Formula  Space group  Theory  CIELAB lightness  a*  CIELAB b* (+ yellow, − blue)  CIE 1976 a,b chroma
Mg3NiRh2In3  P-62m  r2SCAN  80  3  8  8
BaAg₂Al₂  I4/mmm  r2SCAN  86  -1  11  11
Sr3Zn3Ge2  Cmcm  r2SCAN  75  -2  3  3
BaSr₂Pt₂  P4/mbm  r2SCAN  73  -7  3  8
La₃RhIn₃Si₂  P6̄2m  r2SCAN  76  3  0.00  3
La2Au7Al12  P-3  r2SCAN  82  -1  2  2
Ni₃Zn₂Ge  Cmmm  r2SCAN  75  0.00  10  10
CaPdBi  F4̄3m  r²SCAN+rVV10  55  -10  -21  24